DFT results

At the r²SCAN + spin-orbit coupling level, n-type carriers in BrLuO in P4/nmm shows a Seebeck coefficient (1e+18 cm⁻³ doping, 600 K) of -520 uV/K, a Seebeck coefficient (1e+19 cm⁻³ doping, 600 K) of -324 uV/K, a Seebeck coefficient (1e+20 cm⁻³ doping, 600 K) of -146 uV/K and a Seebeck coefficient (1e+21 cm⁻³ doping, 600 K) of -82 uV/K.